Simulation summary

Rb4SrCl6 (No. 167) by r2SCAN+rVV10 => conventional cell volume (hexagonal axes, Z = 6) 2177 Å³
CuAu-ordered InGaSb2 by r2SCAN+rVV10 => unit cell volume 126.2 Å³, number of formula units Z 1
Ca2FeRuSi2 (No. 115) by r2SCAN+rVV10 => volume of the conventional unit cell 114.7 Å³, number of atoms in the cell 6, volume per atom 19.12 Å³
Hg8Zn7VO16 (No. 12) by r2SCANh => volume of the conventional unit cell (Z = 2) 850.6 Å³
CeAu2P2 (I4/mmm) by r²SCAN => unit-cell volume 188.7 Å³, number of atoms in the cell 10
IrCu3Al6 (No. 156) by r2SCAN-L => unit cell volume (Z = 1) 149.7 Å³, volume per atom 14.97 Å³
Ba4Sb2O (No. 129) by r²SCAN => unit cell volume (Z = 2) 512.3 Å³
TiIrO4 (No. 65) by r²SCAN => conventional cell volume 127.2 Å³, number of atoms in the cell 12